| compound | space group | theory | remark | result |
|---|---|---|---|---|
| monoclinic Au<sub>7</sub>Al<sub>3</sub> | C2/m | r2SCAN | doubtful: this method may have relaxed the cell to another structure than the given one | conventional cell volume 345.3 Å³; number of atoms in the cell 20; volume per atom 17.26 Å³ |
| monoclinic AgNCO | P2<sub>1</sub>/m | HSE06+D3 | - | conventional cell volume 127.7 Å³; number of formula units Z 2; volume per atom 15.97 Å³ |